Computed values

[r²SCAN + spin-orbit coupling] Bi2S3 (space group C2/m) (remark: The undoped crystal's own electrons and holes change the coefficient by 10 μV/K or more up to 10¹⁹ per cm³ at 600 K and up to 10²⁰ at 900 K, and the second set's often at heavier doping and lower temperature too. Those values, of which some even have their sign reversed, hang on the gap, and on giving electrons and holes the same relaxation time. r2SCAN usually makes a gap too narrow. HSE06 gives these bands a gap of 0.62 eV): Seebeck coefficient S of the undoped material at room temperature along the principal axis of lowest conductivity = -371 uV/K, Seebeck coefficient S of the undoped material at 600 K along the principal axis of lowest conductivity = 261 uV/K, Seebeck coefficient S of the undoped material at 900 K along the principal axis of lowest conductivity = 251 uV/K
[r²SCAN+rVV10] Zr3LiSe6 (space group P-3m1): imaginary part of the dielectric constant due to interband transitions at 0.5 eV = 3.3, imaginary part of the dielectric constant due to interband transitions at 0.75 eV = 0.01, imaginary part of the dielectric constant due to interband transitions at 1 eV = 0.00, imaginary part of the dielectric constant due to interband transitions at 1.25 eV = 0.07, imaginary part of the dielectric constant due to interband transitions at 1.5 eV = 2.0, imaginary part of the dielectric constant due to interband transitions at 2 eV = 11
[r²SCAN + spin-orbit coupling] InS (space group Pnnm): relaxation-time-normalized electrical conductivity of the undoped crystal at 900 K = 0.00011 ×10¹⁸ per Ω m s
[DFT-r2SCAN] Ir3MnHf4 (space group I4/mmm): average interband ε₂ between 800 and 2500 nm = 34